Simulation summary

* LaCrSe3 (Pnma): DFT (r2SCAN) mean Bader charge on lanthanum atoms 1.84 e, mean Bader charge on chromium atoms 1.26 e, mean Bader charge on selenium atoms -1.03 e